Sc$_2$Ni$_3$C$_6$ (space group Cmmm) by DFT (PBE) -> unit cell volume 192.3 Å³, number of formula units Z 2
beta-BaHfP$_2$O$_8$ by MACE-MPA-0 (machine-learned potential) -> unit cell volume (12 atoms) 188.1 Å³, volume per atom 15.67 Å³
L21 Co$_2$FeSi by HSEsol -> unit cell volume (16 atoms) 172.2 Å³
Bi$_2$O$_2$Se (space group Fmmm) by DFT (PBEsol) -> unit cell volume (20 atoms) 364.7 Å³, volume per atom 18.24 Å³
K$_2$WF$_6$ (space group P4$_2$/mnm) by r2SCAN+U -> unit cell volume 340.0 Å³, number of formula units Z 2, volume per atom 18.89 Å³
In$_2$PSb (space group C2/m) by HSE06 hybrid DFT -> unit cell volume 193.4 Å³, number of formula units Z 2
LaPt2Ge2 (space group P4/nmm) by r2SCAN meta-GGA -> unit cell volume 194.7 Å³, number of formula units Z 2, volume per atom 19.47 Å³
YAlSe3 (space group Pm) by r2SCAN+rVV10 -> unit cell volume 280.2 Å³, number of formula units Z 2
K$_3$H$_2$F (space group P-3m1) by DFT-LDA -> unit cell volume (Z = 1) 112.5 Å³
Ag$_2$CdGeTe$_2$S$_2$ (space group C2) by r2SCAN meta-GGA -> unit cell volume 433.9 Å³, number of formula units Z 2
CsCl-type RuSi by r2SCAN meta-GGA -> unit cell volume 24.70 Å³, number of atoms in the cell 2, volume per atom 12.35 Å³
TaReMo$_2$P$_4$ (space group Pmm2) by DFT (PBE) -> unit cell volume (Z = 1) 118.3 Å³, volume per atom 14.79 Å³
InSb-IV (space group Cmcm) by r2SCAN meta-GGA -> unit cell volume 689.7 Å³, number of formula units Z 12, volume per atom 28.74 Å³
WV4Al (space group F-43m) by r2SCAN meta-GGA -> unit cell volume 335.8 Å³, number of formula units Z 4, volume per atom 13.99 Å³
CaCuAl6 (space group P4/mmm) by DFT (PBEsol) -> unit cell volume (8 atoms) 148.4 Å³
In$_4$GaSc$_3$N$_8$ (space group P3m1) by revTPSS -> unit cell volume 237.7 Å³, number of formula units Z 1